Task: estimate the SOGGA result for TaPt₅ (C2/m).
Answer: conventional cell volume (Z = 2) 181.2 Å³

Q: What does Stillinger-Weber (force field) give for Cd₂Zn₃S₅ (R3m)?
A: The conventional cell volume (hexagonal axes) is 650.1 Å³ and the number of formula units Z is 3.

Q: What does r2SCAN+rVV10 give for YZrI6 (P2/m)?
A: The conventional cell volume is 640.3 Å³, the number of formula units Z is 2 and the volume per atom is 40.02 Å³.

Q: What does TM give for C54 TiSi2 (Fddd)?
A: The conventional cell volume (24 atoms) is 329.9 Å³.

Q: What does r2SCAN meta-GGA give for Al₆PAs₃Sb₂ (P-4m2)?
A: The conventional cell volume is 294.1 Å³, the number of formula units Z is 1 and the volume per atom is 24.51 Å³.

Q: What does r2SCAN+U give for MnTiO4 (C2/m)?
A: The conventional cell volume (24 atoms) is 290.2 Å³ and the volume per atom is 12.09 Å³.

Task: estimate the r2SCAN meta-GGA result for Y2HfTiO7 (Cm).
Answer: conventional cell volume 554.8 Å³ and number of formula units Z 4

Task: estimate the GGA-PBEsol result for L21 Ni₂ZnGe.
Answer: conventional cell volume (Z = 4) 187.9 Å³

Q: What does r2SCAN+rVV10 give for Cd₂SiTe₄ (I-42m)?
A: The conventional cell volume (Z = 2) is 474.7 Å³ and the volume per atom is 33.91 Å³.

Task: estimate the PET-OMat-S (machine-learned potential) result for In3GaP4 (R3m).
Answer: conventional cell volume (hexagonal axes) 601.1 Å³, number of formula units Z 3 and volume per atom 25.05 Å³

Task: estimate the GGA-PBEsol result for NiSi (nickel monosilicide) (C2/m).
Answer: conventional cell volume 189.0 Å³, number of atoms in the cell 16 and volume per atom 11.81 Å³

Task: estimate the GGA-PBEsol result for IrCu₁₁ (P-62m).
Answer: conventional cell volume 139.3 Å³ and number of formula units Z 1

Q: What does r2SCAN+D3(BJ) give for C₁₄H₁₂N₂S₄ (P-1)?
A: The conventional cell volume is 348.2 Å³, the number of formula units Z is 1 and the volume per atom is 10.88 Å³.

Q: What does MACE-MPA-0 (machine-learned potential) give for L12 LaSn3 (Pm-3m)?
A: The conventional cell volume (Z = 1) is 110.6 Å³ and the volume per atom is 27.65 Å³.

Q: What does GGA-PBEsol give for CaMg2 (P6/mmm)?
A: The conventional cell volume is 84.31 Å³ and the number of atoms in the cell is 3.

Task: estimate the GGA-PBEsol result for anosovite-type tritantalum pentanitride.
Answer: conventional cell volume 405.7 Å³, number of formula units Z 4 and volume per atom 12.68 Å³

Task: estimate the r2SCAN meta-GGA result for RuCo₄Ni₃ (C2/m).
Answer: conventional cell volume (Z = 2) 178.3 Å³

Q: What does HISS give for AlInNb₂O₈ (P2)?
A: The conventional cell volume is 130.2 Å³ and the number of formula units Z is 1.

Task: estimate the revTPSS result for NbS₂Cl₂ (C2/m) (remark: it relaxed far from the starting structure).
Answer: conventional cell volume (Z = 4) 575.4 Å³

Q: What does r2SCAN-L give for Sc₂SeP (P6₃/mmc)?
A: The conventional cell volume is 156.5 Å³, the number of formula units Z is 2 and the volume per atom is 19.57 Å³.

Task: estimate the SevenNet-l3i5 (machine-learned potential) result for ScTaO₄ (scandium orthotantalate) (P-4m2).
Answer: conventional cell volume (Z = 1) 64.62 Å³ and volume per atom 10.77 Å³

Q: What does GGA-PBE give for Ti2Nb (I4/mmm)?
A: The conventional cell volume is 104.9 Å³, the number of atoms in the cell is 6 and the volume per atom is 17.49 Å³.

Task: estimate the r2SCAN+rVV10 result for Tl2Ag2GeTe4 (P2/c).
Answer: conventional cell volume (Z = 2) 534.2 Å³

Q: What does PET-OMAD-S (machine-learned potential) give for Al4PAs3 (I-42m)?
A: The conventional cell volume (16 atoms) is 355.9 Å³ and the volume per atom is 22.24 Å³.

Q: What does PET-MAD-S 1.6 (machine-learned potential) give for TiZrN₂ (P-6m2)?
A: The conventional cell volume is 43.15 Å³, the number of formula units Z is 1 and the volume per atom is 10.79 Å³.

Task: estimate the AFQMC result for zinc-blende gallium monophosphide.
Answer: conventional cell volume (8 atoms) 160.7 Å³

Task: estimate the GGA-PBEsol result for Co₈Fe₄SnSi₃ (Pm-3m).
Answer: conventional cell volume 179.0 Å³ and number of formula units Z 1

Q: What does r2SCAN meta-GGA give for CuIr₃O₈ (Immm)?
A: The conventional cell volume (Z = 2) is 250.8 Å³ and the volume per atom is 10.45 Å³.

Task: estimate the r2SCAN meta-GGA result for MgOsO4 (Cmmm).
Answer: conventional cell volume (Z = 2) 129.9 Å³

Q: What does GGA-PBEsol give for CaO (burnt lime) (P6₃/mmc)?
A: The conventional cell volume (Z = 2) is 54.31 Å³.

Task: estimate the MS0 result for V₅CoSi₂ (P-4m2).
Answer: conventional cell volume 98.43 Å³ and number of formula units Z 1

Task: estimate the GGA-PBEsol result for SrMg5Pd2 (Immm).
Answer: conventional cell volume (Z = 2) 360.0 Å³ and volume per atom 22.50 Å³